Cu₃Au₂Ga₂ in C2/m was studied in DFT (r2SCAN), where its imaginary dielectric function ε2 (interband only) at 0.5 eV equals 81, its imaginary dielectric function ε2 (interband only) at 0.75 eV equals 67, its imaginary dielectric function ε2 (interband only) at 1 eV equals 47, its imaginary dielectric function ε2 (interband only) at 1.25 eV equals 32, its imaginary dielectric function ε2 (interband only) at 1.5 eV equals 22 and its imaginary dielectric function ε2 (interband only) at 2 eV equals 15.
Within r²SCAN+rVV10, GeTeSe in C2/m is found to have a real part of the dielectric function at 633 nm of 10 and an imaginary permittivity ε″ at 633 nm of 6.5.
the Co₂B(101) (I4/mcm)/PbTiO₃(100) (P4mm) contact was studied in r²SCAN+rVV10 with HSE06 band edges (remark: this method failed a lab check: a barrier's change between two metals on one substrate), where its electron Schottky barrier equals 0.93 eV and its hole Schottky barrier equals 1.93 eV.
NaLaTeS in R-3m was studied in r²SCAN+rVV10 shifted to the HSE06 gap, where its ordinary index no at 589 nm (E ⊥ c) equals 2.51 and its refractive index for 589 nm light polarised parallel to the c-axis equals 2.50.
Heusler HfPd2Sn in Fm-3m was studied in r²SCAN+SOC, where its mean density of states in a window of roughly ±0.2 eV centred on EF equals 0.378 states/eV per atom and its average electron speed at the Fermi level equals 5.540 10⁵ m/s.
Within r²SCAN+D3(BJ), a 2D form of ordered Hf₀.₇₅Ti₀.₂₅Te₂ in R3̄m (1-layer-thick film) is found to have a cleavage energy Ecl of 0.33 J/m².
Within DFT (r2SCAN), ZrTi₃Nb₃ in P2₁/m is found to have a net magnetization of 0.00 μB per atom.
C2/m TaSb2(001) on Pm-3m SrTiO3(100) was studied in r²SCAN+rVV10 with HSE06 band edges (remark: this method failed a lab check: a barrier's change between two metals on one substrate), where its electron Schottky barrier equals 0.12 eV and its hole Schottky barrier equals 3.21 eV.